r2SCAN, of the electrons alone, at long wavelengths run on Bi3Lu3Sr2Ba4O18 (No. 8) finished: n_max − n_min = 0.016, index of refraction = 2.130
r2SCAN run on GaRu3Ti2 (No. 164) finished: ħω_p = 3.27 eV, root-mean-square Fermi velocity = 3.23 ×10⁵ m/s, product of electrical resistivity ρ and carrier mean free path λ = 16.3 ×10⁻¹⁶ Ω m², plasma frequency along the direction where it is lowest = 2.63 eV, ωp,max = 3.54 eV, ρ × λ (best axis) = 14.1 ×10⁻¹⁶ Ω m²
r2SCAN run on Hf2Li6O7 (No. 15) finished: nearest-neighbour bond length d(Li–O) = 1.93 Å, nearest-neighbour bond length d(Hf–O) = 2.03 Å
r2SCAN+rVV10 run on C8H11N4NaO8 (P-1) finished: average net Bader charge per Na atom = 0.90 e, average net Bader charge per C atom = 1.20 e, average net Bader charge per O atom = -1.26 e, average net Bader charge per N atom = -1.35 e, average net Bader charge per H atom = 0.46 e
r2SCAN run on Ba2ZnP6O28 (No. 15) finished: total magnetic moment per atom = 0.27 μ_B/atom
r2SCAN+rVV10 run on CdRb2F4 (No. 139) finished: mean atomic volume = 18.9 Å³/atom
r2SCAN with hybrid band edges run on interface between a-Ti0.7Ga0.3O1.85 and monolayer MoTe2 (remark: a learned potential made the glass; this method failed its lab check) finished: hole barrier height = 3.504 eV
r2SCAN+SOC run on PtS (No. 131), p-type conduction (remark: The undoped crystal's own electrons and holes change the coefficient by 10 μV/K or more up to 10¹⁸ per cm³ at 600 K and up to 10¹⁹ at 900 K, and the second set's often at heavier doping and lower temperature too. Those values, of which some even have their sign reversed, hang on the gap, and on giving electrons and holes the same relaxation time. r2SCAN usually makes a gap too narrow. HSE06 gives these bands a gap of 1.48 eV) finished: thermoelectric power (TEP) at 900 K with doping of 1e+18 per cubic centimetre = -22 μV/K, thermoelectric power (TEP) at 900 K with doping of 1e+19 per cubic centimetre = 420 μV/K, thermoelectric power (TEP) at 900 K with doping of 1e+20 per cubic centimetre = 352 μV/K, thermoelectric power (TEP) at 900 K with doping of 1e+21 per cubic centimetre = 186 μV/K